| Crystal | Symmetry | Theory | Remark | Result |
|---|---|---|---|---|
| tetragonal AuNb₃ | P4/mmm | MS-PBEl | - | unit cell volume 70.42 Å³; number of formula units Z 1; volume per atom 17.61 Å³ |
| rhombohedral BiSbSeTe₂ | R3m | PBE+D3(BJ) | - | unit cell volume (hexagonal axes, Z = 3) 460.5 Å³ |
| tetragonal WO3 | P4/ncc | CHGNet 0.3.0 (machine-learned potential) | doubtful: this method may have relaxed the cell to another structure than the given one | unit cell volume 231.5 Å³; number of atoms in the cell 16 |
| monoclinic NbTa₇ | C2/m | PBEsol | - | unit cell volume (16 atoms) 282.3 Å³ |
| HfTa | Cmmm | PBEsol | - | unit cell volume (4 atoms) 76.76 Å³ |
| GdAg3 | Pm-3m | r²SCAN | - | unit cell volume (4 atoms) 85.08 Å³; volume per atom 21.27 Å³ |
| tetragonal AlIr₂YZr | I-4m2 | r²SCAN | - | unit cell volume (10 atoms) 198.8 Å³; volume per atom 19.88 Å³ |
| monoclinic Ba₃Pb₃SnZn₂ | Cm | PET-OMAD-S (machine-learned potential) | - | unit cell volume 565.2 Å³; number of atoms in the cell 18; volume per atom 31.40 Å³ |